Computed values

Task: estimate the GGA-PBEsol result for tetragonal CaCdLaAg (space group P4mm).
Answer: orientation-averaged ρλ product 15.39 10⁻¹⁶ Ω m², ρ_0λ within the basal plane 12.20 10⁻¹⁶ Ω m², out-of-plane (c-axis) ρλ product 32.33 10⁻¹⁶ Ω m², VRH Poisson's ratio 0.305, polycrystalline longitudinal sound velocity 3.341 km/s and polycrystalline transverse sound velocity 1.770 km/s

Q: What does GGA-PBEsol give for WCu2In (space group P4/mmm)?
A: The orientation-averaged ρλ product is 12.46 10⁻¹⁶ Ω m², the ρ_0λ within the basal plane is 12.01 10⁻¹⁶ Ω m², the out-of-plane (c-axis) ρλ product is 13.46 10⁻¹⁶ Ω m², the VRH Poisson's ratio is 0.340, the polycrystalline longitudinal sound velocity is 4.434 km/s and the polycrystalline transverse sound velocity is 2.185 km/s.

Q: What does GGA-PBEsol give for tetragonal ordered HfIn₀.₅Al₀.₅ (space group I-4m2)?
A: The orientation-averaged ρλ product is 29.73 10⁻¹⁶ Ω m², the ρ_0λ within the basal plane is 38.70 10⁻¹⁶ Ω m², the out-of-plane (c-axis) ρλ product is 20.32 10⁻¹⁶ Ω m² and the VRH Poisson's ratio is 0.311.